We ran HSE06 on the Cu-Zr-Bi compound Cu2ZrBi2 (P-3m1, No. 164) and found that its unit-cell volume is 120.0 Å³, its number of atoms in the cell is 5 and its volume per atom is 24.00 Å³.
When Y4BeS2 (Cmcm) is calculated with r2SCAN, the unit-cell volume is 659.1 Å³ and the number of atoms in the cell is 28.
We ran r2SCAN on orthorhombic InLiS2 and found that its unit-cell volume is 366.4 Å³ and its number of atoms in the cell is 16.
When LiV4S8 (P-3m1) is calculated with PBEsol, the unit-cell volume is 216.3 Å³, the number of formula units Z is 1 and the volume per atom is 16.64 Å³.
We ran PBEsol on the Sc-Rh-In compound Sc4RhIn (P4/mmm, No. 123) and found that its unit-cell volume (Z = 1) is 124.2 Å³ and its volume per atom is 20.71 Å³.
When CuMnOF2 (P-1) is calculated with r²SCAN+rVV10, the unit-cell volume is 117.0 Å³ and the number of atoms in the cell is 10.
When lanthanum oxide (La3O8) (P-31m, No. 162) is calculated with r2SCAN, the unit-cell volume (11 atoms) is 189.0 Å³ and the volume per atom is 17.18 Å³.
We ran r2SCAN on the Ta-W compound Ta3W2 (I4/mmm, No. 139) and found that its unit-cell volume (Z = 2) is 170.5 Å³.
We ran r2SCAN on hexagonal GaN and found that its unit-cell volume is 45.73 Å³, its number of atoms in the cell is 4 and its volume per atom is 11.43 Å³.
We ran HSE06 on silver cadmium gallium selenide (AgCd2GaSe4) (I-42m, No. 121) and found that its unit-cell volume (16 atoms) is 432.8 Å³.
When osmium oxide (OsO4) (I-42m, No. 121) is calculated with r²SCAN+rVV10+SOC, the unit-cell volume is 150.2 Å³, the number of formula units Z is 2 and the volume per atom is 15.02 Å³.
When GeO8SiZr2 (I-4m2, No. 119) is calculated with r2SCAN, the unit-cell volume is 273.4 Å³ and the number of formula units Z is 2.
We ran PBEsol on iron platinum boride (Fe3PtB4) (Imm2, No. 44) and found that its unit-cell volume is 136.0 Å³ and its number of formula units Z is 2.
We ran r2SCAN on sodium barium niobium oxide (NaBa3NbO6) (R-3c, No. 167) and found that its unit-cell volume (hexagonal axes, Z = 6) is 1094 Å³.
When AsGaInSb (P3m1, No. 156) is calculated with PBEsol, the unit-cell volume is 114.0 Å³ and the number of formula units Z is 1.
When CClF3 (Cmc21) is calculated with MACE-MPA-0+D3(BJ) (machine-learned potential) (remark: doubtful: it relaxed to a cell whose proportions differ from the given one's by over 8%), the unit-cell volume (Z = 4) is 334.5 Å³.
We ran PBEsol on Ti2Te (C2/m) and found that its unit-cell volume is 472.8 Å³ and its number of formula units Z is 8.
We ran r2SCAN on BInSb2 (R3m, No. 160) and found that its unit-cell volume (hexagonal axes) is 315.6 Å³ and its number of formula units Z is 3.
We ran r2SCAN on Zr4NbGa3 (I4/mcm) and found that its unit-cell volume is 615.6 Å³ and its number of formula units Z is 4.
When Cl2Cs2I2Sn (Fmm2, No. 42) is calculated with r²SCAN+rVV10, the unit-cell volume (28 atoms) is 1164 Å³ and the volume per atom is 41.58 Å³.
We ran HSE06+D3 on Hg2PI (Pmma) and found that its unit-cell volume is 479.0 Å³, its number of atoms in the cell is 16 and its volume per atom is 29.94 Å³.
We ran PBEsol on ordered Hf0.25Zr0.75O2 (P1, No. 1) and found that its unit-cell volume (12 atoms) is 138.9 Å³.
When OsPtSb6 (C2/m) is calculated with r²SCAN+rVV10, the unit-cell volume (32 atoms) is 815.0 Å³ and the volume per atom is 25.47 Å³.
We ran PBEsol on silver gold chloride (AgAuCl2) (R-3m, No. 166) and found that its unit-cell volume (hexagonal axes) is 242.5 Å³ and its number of atoms in the cell is 12.
When CoCO3 (R-3c) is calculated with optB86b-vdW, the unit-cell volume (hexagonal axes, 30 atoms) is 276.6 Å³.
When GePb4Sn3 (P2, No. 3) is calculated with rVV10, the unit-cell volume is 312.9 Å³ and the number of formula units Z is 1.
When B2 ClCs is calculated with LDA, the unit-cell volume (2 atoms) is 62.05 Å³.
We ran PBEsol+U+D3(BJ)-ATM on zinc zirconium oxide (Zn6ZrO8) (Fm-3m, No. 225) and found that its unit-cell volume is 631.4 Å³ and its number of atoms in the cell is 60.
We ran r2SCAN on Bi2CaO10P2 (Fdd2, No. 43) and found that its unit-cell volume is 1720 Å³ and its number of atoms in the cell is 120.
When the Sc-Cu compound Sc2Cu7 (R-3m, No. 166) is calculated with r2SCAN, the unit-cell volume (hexagonal axes) is 755.5 Å³ and the number of formula units Z is 6.
We ran MACE-MPA-0 (machine-learned potential) on tetragonal As2BaFe2 and found that its unit-cell volume is 195.7 Å³, its number of formula units Z is 2 and its volume per atom is 19.57 Å³.
When Ti4V3N7 (C2/m) is calculated with r2SCAN, the unit-cell volume (28 atoms) is 256.9 Å³.